First-principles data

PdTcO5 [P1, No. 1] by r²SCAN+rVV10 → volume of the conventional unit cell 227.6 Å³, number of formula units Z 2
Mo9Ge [P4/n, No. 85] by r2SCAN meta-GGA → cell volume V (Z = 2) 309.6 Å³, volume per atom 15.48 Å³
Bi7V8ReO32 [P1, No. 1] by HSEsol → unit-cell volume 622.6 Å³, number of formula units Z 1, volume per atom 12.97 Å³
Mg2VPN4 [Fmm2, No. 42] by MACE-MPA-0 (machine-learned potential) → cell volume (Z = 4) 368.2 Å³
WPd4Ag [Pmmm, No. 47] by GGA-PBEsol (remark: doubtful: the cell isn't fully relaxed) → unit cell volume (6 atoms) 89.56 Å³, volume per atom 14.93 Å³
CuAl2-type Fe2B by revTPSS → unit cell volume 105.0 Å³, number of atoms in the cell 12
ErMg5Rh6 [Cmmm] by r2SCAN meta-GGA → unit cell volume (24 atoms) 370.6 Å³, volume per atom 15.44 Å³
CoNiCu4 [P4/mmm, No. 123] by r²SCAN+rVV10 → conventional cell volume 66.17 Å³, number of atoms in the cell 6, volume per atom 11.03 Å³
CeS2 [Fm-3m, No. 225] by SevenNet-0 (machine-learned potential) → cell volume (12 atoms) 282.7 Å³
FeMoPBi [P3m1, No. 156] by GGA-PBEsol → cell volume V 64.74 Å³, number of atoms in the cell 4, volume per atom 16.19 Å³
1T-PtSe2 [P-3m1, No. 164] by PBE+D3(BJ) → unit cell volume (3 atoms) 59.30 Å³, volume per atom 19.77 Å³
keatite (SiO2) by r2SCAN meta-GGA → conventional cell volume (36 atoms) 489.6 Å³
AlCl3 [C2/m, No. 12] by PET-OMat-S+D3(BJ) (machine-learned potential) → volume of the unit cell (16 atoms) 356.3 Å³, volume per atom 22.27 Å³
orthorhombic PbZrO3 by r²SCANh → unit cell volume 572.0 Å³, number of atoms in the cell 40
AgBiO2 [C2/c, No. 15] by r2SCAN meta-GGA → unit cell volume (16 atoms) 305.8 Å³
SrAgSi [I-4m2, No. 119] by r²SCAN+D3(BJ) → cell volume (Z = 4) 295.4 Å³